Calculated properties

| Compound | Symmetry | System | Theory | Remark | Result |
|---|---|---|---|---|---|
| Sr2PrInSe5 | Cmc21 | - | r2SCAN+rVV10 | 4f moments left out | magnetic moment per atom 0.00 μB per atom |
| LaRhCuP2 | I-4m2 | - | DFT-r2SCAN | - | elastic shear modulus 64.0 GPa; Young's modulus of elasticity 164 GPa; Poisson's ratio 0.28; ρ 7.34 g/cm^3; modulus of hydrostatic compression 124 GPa; elastic anisotropy (universal index) 0.39 |
| Sc11Ni4Al9 | Cmmm | - | DFT-r2SCAN | - | B_0 92 GPa |
| Ga8Te2Se3S3 | P1 | neutral Te-site vacancy (V_Te) (site 2 of 2), 32-atom supercell, elemental reference states | DFT (LDA) | doubtful: it includes the strain energy of another functional's geometry | formation energy 1.79 eV |